Formula  Space group  Method  Remark  Result
RbKSi6As6  #26  r2SCAN+rVV10  -  unit cell volume 713.4 Å³; number of formula units Z 2; volume per atom 25.48 Å³
InB4N3P2  #160  DFT (r2SCAN)  -  unit cell volume (hexagonal axes) 303.0 Å³; number of atoms in the cell 30
Sc2ZrRu2Ag2  I4/mmm  DFT (r2SCAN)  -  unit cell volume 245.8 Å³; number of atoms in the cell 14
BaAgZn2Pb  #44  DFT (r2SCAN)  -  unit cell volume 253.1 Å³; number of formula units Z 2
Cu4ScRh3(SO4)8  #12  hybrid DFT (HSE06)  -  unit cell volume (96 atoms) 1313 Å³; volume per atom 13.68 Å³
CsTlHfF6  P3m1  DFT (r2SCAN)  -  unit cell volume 166.0 Å³; number of formula units Z 1
Ti2Nb2WRu3  P4mm  SevenNet-0 (machine-learned potential)  -  unit cell volume (Z = 1) 126.8 Å³
Y5AgAl2  #140  DFT (r2SCAN)  -  unit cell volume (Z = 4) 869.8 Å³
Ti  I4/mmm  PET-OMat-S (machine-learned potential)  -  unit cell volume 34.44 Å³; number of atoms in the cell 2; volume per atom 17.22 Å³
CuIn  R-3m  r2SCAN+rVV10  -  unit cell volume (hexagonal axes) 104.5 Å³; number of atoms in the cell 6; volume per atom 17.41 Å³
hexagonal RhB  -  DFT (PBEsol)  -  unit cell volume 39.86 Å³; number of formula units Z 2
La2Au2SbP  #156  PET-OMat-S (machine-learned potential)  -  unit cell volume 150.9 Å³; number of formula units Z 1
HfPtGe  P-62m  DFT (PBEsol)  -  unit cell volume (Z = 3) 149.6 Å³; volume per atom 16.62 Å³
Cd2P2O7  #12  DFT (PBE)  -  unit cell volume (22 atoms) 285.4 Å³
BaNi2PAs  #99  DFT (PBE)  -  unit cell volume (5 atoms) 97.34 Å³
CoPd  #59  MEAM (force field)  doubtful: it relaxed to a cell whose proportions differ from the given one's by over 8%  unit cell volume (4 atoms) 52.18 Å³